At the DFT-r2SCAN level, monoclinic aluminum niobate shows a lowest zone-center optical phonon frequency (negative if imaginary) of 124.9 cm-1, a mean high-frequency relative permittivity of 3.899 and a polarization-averaged long-wavelength refractive index of 1.974. According to DFT-r2SCAN, EuCa₂Zn₂ (Cmmm, No. 65) has a lowest zone-center optical phonon frequency (negative if imaginary) of 58.77 cm-1. At the PET-OMat-S (machine-learned potential) level, η-AuSn₄ (Ccce, No. 68) (uniaxial [001] strain of -0.8%) shows a lowest zone-center optical phonon frequency (negative if imaginary) of 32.16 cm-1. According to DFT-PBEsol, scandium oxide (P6₃/mmc, No. 194) (lattice fixed to that of In₂O₃) (remark: doubtful: two programs disagree under PBEsol) has a lowest zone-center optical phonon frequency (negative if imaginary) of -27.82 cm-1. At the MACE-MPA-0 (machine-learned potential) level, Na₂Hf₂O₅ (C2/m, No. 12) shows a lowest zone-center optical phonon frequency (negative if imaginary) of 17.74 cm-1. At the PET-OMat-S (machine-learned potential) level, V₅MoFe₄ (P4/mmm, No. 123) shows a lowest zone-center optical phonon frequency (negative if imaginary) of 68.94 cm-1. At the DFT-r2SCAN level, In2AlP2As (Cm) (at 2 GPa) shows a lowest zone-center optical phonon frequency (negative if imaginary) of 44.19 cm-1. At the PET-OMat-S (machine-learned potential) level, ScNi₅ (F4̄3m, No. 216) shows a lowest zone-center optical phonon frequency (negative if imaginary) of 84.99 cm-1. According to DFT-r2SCAN, LuScTa₂O₈ (C2, No. 5) has a lowest zone-center optical phonon frequency (negative if imaginary) of 107.6 cm-1, a mean high-frequency relative permittivity of 4.656 and a polarization-averaged long-wavelength refractive index of 2.158. According to DFT-PBEsol, HfNbZnIn (P4mm, No. 99) has a lowest zone-center optical phonon frequency (negative if imaginary) of 92.89 cm-1. At the rVV10 level, TaWS₃Te (P3m1, No. 156) shows a lowest zone-center optical phonon frequency (negative if imaginary) of 21.67 cm-1. According to DFT-PBEsol, Hf₃C₂ (P3̄m1, No. 164) (lattice fixed to that of Sc₃C₂) has a lowest zone-center optical phonon frequency (negative if imaginary) of 82.17 cm-1. According to DFT-r2SCAN, VMn₃ (Pm3̄m, No. 221) has a lowest zone-center optical phonon frequency (negative if imaginary) of 159.3 cm-1. At the DFT-r2SCAN level, LuO₂ (P1̄, No. 2) shows a lowest zone-center optical phonon frequency (negative if imaginary) of 64.38 cm-1. According to HSE12+SOC, Na3TeF (Pm-3m) (-1.6% biaxial strain in the (001) plane) has a lowest zone-center optical phonon frequency (negative if imaginary) of 111.2 cm-1. At the DFT-PBEsol level, AuIn3As2Te2 (P-4m2) (at 8 GPa) shows a lowest zone-center optical phonon frequency (negative if imaginary) of -27.26 cm-1.